Simulation summary

- NiMnO$_{2}$ [Pnnm, no. 58]: r2SCAN+U site magnetic moment (max.) 4.15 μ_B, magnetic polarization J 0.00 T, energy of the lowest non-ferromagnetic order relative to the ferromagnetic state -76 meV per magnetic atom
- Ni$_{3}$Pt$_{7}$ [R$\bar{3}$m, no. 166]: r²SCAN (remark: the magnetic order is undecided) site magnetic moment (max.) 1.06 μ_B, magnetic polarization J 0.33 T, magnitude of the spin polarization at the Fermi level 25 %, energy of the lowest non-ferromagnetic order relative to the ferromagnetic state 0.0 meV per magnetic atom
- CuRuO$_{3}$ [R$\bar{3}$m, no. 166]: r2SCAN+U (remark: the magnetic order is undecided) site magnetic moment (max.) 1.29 μ_B, magnitude of the spin polarization at the Fermi level 76 %, energy of the lowest non-ferromagnetic order relative to the ferromagnetic state -43 meV per magnetic atom
- RuIrTeO$_{6}$ [P2$_{1}$/c, no. 14]: r2SCAN+rVV10 site magnetic moment (max.) 0.79 μ_B, magnetic polarization J 0.00 T, magnitude of the spin polarization at the Fermi level 0.00 %, energy of the lowest non-ferromagnetic order relative to the ferromagnetic state -69 meV per magnetic atom
- LiV$_{2}$O$_{5}$ [Pmn2$_{1}$, no. 31]: r2SCAN+U site magnetic moment (max.) 0.64 μ_B, magnetic polarization J 0.00 T, energy of the lowest non-ferromagnetic order relative to the ferromagnetic state -16 meV per magnetic atom
- YRuO$_{4}$ [P2/c, no. 13]: r²SCAN site magnetic moment (max.) 1.34 μ_B, magnetic polarization J 0.00 T, energy of the lowest non-ferromagnetic order relative to the ferromagnetic state -159 meV per magnetic atom
- Ba$_{2}$Fe$_{2}$SiO$_{7}$ [P2$_{1}$, no. 4]: r2SCAN+U site magnetic moment (max.) 3.75 μ_B, magnetic polarization J 0.00 T, energy of the lowest non-ferromagnetic order relative to the ferromagnetic state -132 meV per magnetic atom
- Li$_{2}$FeO$_{3}$ [C2/m, no. 12]: r2SCAN+U site magnetic moment (max.) 3.24 μ_B, magnetic polarization J 0.00 T, energy of the lowest non-ferromagnetic order relative to the ferromagnetic state -59 meV per magnetic atom
- Ce$_{2}$BiN [P4/nmm, no. 129]: r²SCAN (remark: the magnetic order is undecided) site magnetic moment (max.) 0.92 μ_B, magnetic polarization J 0.21 T, magnitude of the spin polarization at the Fermi level 85 %, energy of the lowest non-ferromagnetic order relative to the ferromagnetic state 3 meV per magnetic atom
- Al$_{2}$TiS$_{4}$ [P$\bar{3}$m1, no. 164]: r2SCAN+rVV10 (remark: the magnetic order is undecided) site magnetic moment (max.) 1.18 μ_B, magnetic polarization J 0.00 T, magnitude of the spin polarization at the Fermi level 0.00 %
- Y2Ru3Ge [R-3m]: r²SCAN (remark: the magnetic order is undecided) site magnetic moment (max.) 0.81 μ_B, magnetic polarization J 0.22 T, magnitude of the spin polarization at the Fermi level 3 %, energy of the lowest non-ferromagnetic order relative to the ferromagnetic state 1 meV per magnetic atom
- CrRu$_{4}$Ga$_{2}$Al [I4$_{1}$/amd, no. 141]: r²SCAN site magnetic moment (max.) 2.42 μ_B, magnetic polarization J 0.15 T, magnitude of the spin polarization at the Fermi level 51 %, energy of the lowest non-ferromagnetic order relative to the ferromagnetic state 15 meV per magnetic atom
- KNaRuOsO6 [P63mc]: r2SCAN+rVV10 site magnetic moment (max.) 0.95 μ_B, magnetic polarization J 0.00 T, energy of the lowest non-ferromagnetic order relative to the ferromagnetic state -61 meV per magnetic atom
- AgFe$_{2}$SnC$_{2}$O$_{4}$F$_{12}$ [C2/m, no. 12]: r2SCAN+rVV10 (remark: the magnetic order is undecided) site magnetic moment (max.) 3.92 μ_B, magnetic polarization J 0.33 T
- SnVO$_{3}$F [P2$_{1}$, no. 4]: r2SCAN+rVV10 (remark: the magnetic order is undecided) site magnetic moment (max.) 1.67 μ_B, magnitude of the spin polarization at the Fermi level 96 %
- K$_{4}$U$_{3}$Se$_{9}$ [P321, no. 150]: r2SCAN+rVV10 site magnetic moment (max.) 1.96 μ_B, magnetic polarization J 0.00 T, energy of the lowest non-ferromagnetic order relative to the ferromagnetic state -6 meV per magnetic atom